Calculated properties

We ran DFT-PBEsol on Rb2HOBr (space group P2_1/m) (-1% [001] uniaxial strain) (remark: without LO-TO splitting) and found that its highest phonon wavenumber at q = 0 (without LO–TO splitting) is 3641 cm^-1.
When BiOF (space group Pbcm) is calculated with DFT (r2SCAN), the effective mass of electrons along the crystallographic c axis is 0.42 mₑ, the effective mass of electrons along the crystallographic b axis is 0.43 mₑ and the effective mass of electrons along the crystallographic a axis is 0.99 mₑ.
We ran DFT (r2SCAN) on Y2MnPt3Ge4 (space group P-4m2) and found that its principal component of the electric field gradient at the yttrium site is 4.28 ×10²¹ V/m², its electric field gradient asymmetry η at the yttrium nucleus is 0.25, its principal component of the electric field gradient at the manganese site is 1.43 ×10²¹ V/m², its electric field gradient asymmetry η at the manganese nucleus is 0.92, its size of the Mn NMR quadrupolar coupling CQ is 11.4 MHz and its highest Mn NQR frequency is 3.05 MHz.
We ran r2SCAN+U on double perovskite Ba2NiMoO6 (space group Fm-3m) (T = 300 K) and found that its 50% thermal conductivity accumulation frequency at 100 nm grain size is 92 cm^-1 and its 90% thermal conductivity accumulation frequency at 100 nm grain size is 289 cm^-1.